Computed values

Q: What does r²SCAN's bands with HSE06's correction to the gap (with spin-orbit coupling) give for BeMgGeSe4 (space group No. 82) (temperature: 300, carriers: holes, doping: 19)?
A: The computed band gap with spin-orbit coupling is 2.48 eV.

Task: estimate the r²SCAN's bands with HSE06's correction to the gap (with spin-orbit coupling) result for MgCuRbSe2 (space group No. 119) (temperature: 300, carriers: holes, doping: 19).
Answer: computed band gap with spin-orbit coupling 2.42 eV

Task: estimate the derived from HSE06 and from r²SCAN's bands fitted to HSE06's (with spin-orbit coupling) result for Mg2Ba2GeN4 (space group No. 72) (temperature: 300, bands: hse06, carriers: electrons, doping: 19).
Answer: computed band gap with spin-orbit coupling 2.90 eV

Task: estimate the derived from HSE06 and from r²SCAN's bands fitted to HSE06's (with spin-orbit coupling) result for NbKS2 (space group No. 194) (temperature: 300, bands: hse06, carriers: holes, doping: 19).
Answer: computed band gap with spin-orbit coupling 1.38 eV

Q: What does r²SCAN's bands with HSE06's correction to the gap (with spin-orbit coupling) give for sodium hydroselenide (space group No. 160) (temperature: 300, carriers: holes, doping: 19)?
A: The computed band gap with spin-orbit coupling is 3.48 eV.

Task: estimate the derived from HSE06 and from r²SCAN's bands with HSE06's correction to the gap (with spin-orbit coupling) result for tetragonal ZrOS (space group P4/nmm) (temperature: 300, carriers: holes, doping: 19).
Answer: computed band gap with spin-orbit coupling 1.61 eV

Task: estimate the HSE06, changed by as much as spin-orbit coupling changes PBE's result for GaInMgTe4 (space group No. 82) (gap: HSE06, wavelength: 589, thickness: 500).
Answer: computed band gap with spin-orbit coupling 1.98 eV

Q: What does HSE06, changed by as much as spin-orbit coupling changes PBE's give for HgRb2Te2 (space group No. 72) (gap: HSE06, wavelength: 589, thickness: 500)?
A: The computed band gap with spin-orbit coupling is 1.86 eV.

Q: What does r²SCAN's bands with HSE06's correction to the gap (with spin-orbit coupling) give for Al4Ga2O9 (space group No. 15) (temperature: 300, carriers: holes, doping: 19)?
A: The computed band gap with spin-orbit coupling is 6.41 eV.

Task: estimate the HSE result for Nb4K5SbO15 (space group No. 8).
Answer: computed band gap with spin-orbit coupling 3.45 eV

Q: What does derived from HSE06+D3 and from r²SCAN's bands with HSE06+D3's correction to the gap (with spin-orbit coupling) give for CaHI (space group P4/nmm)?
A: The computed band gap with spin-orbit coupling is 3.74 eV.

Task: estimate the derived from HSE06 and from r²SCAN's bands with HSE06's correction to the gap (with spin-orbit coupling) result for defect chalcopyrite ZnGa2S4 (space group I-4) (temperature: 300, carriers: holes, doping: 19).
Answer: computed band gap with spin-orbit coupling 3.48 eV

Q: What does derived from HSE06 and from r²SCAN's bands fitted to HSE06's (with spin-orbit coupling) give for Cs2LiBiBr6 (space group Fm-3m) (temperature: 300, bands: hse06, carriers: holes, doping: 19)?
A: The computed band gap with spin-orbit coupling is 2.74 eV.

Task: estimate the derived from HSE06 and from r²SCAN's bands fitted to HSE06's (with spin-orbit coupling) result for Bi2SeS2 (space group No. 166) (temperature: 300, bands: hse06, carriers: electrons, doping: 19).
Answer: computed band gap with spin-orbit coupling 0.68 eV